Computed values

[r²SCAN+SOC] V7Mo [P4/mmm]: unit cell volume (Z = 1) = 108.2 Å³
[DFT-PBEsol] tetragonal RuCo₂NiSi₈ [P4/mmm]: volume of the unit cell (Z = 1) = 158.1 Å³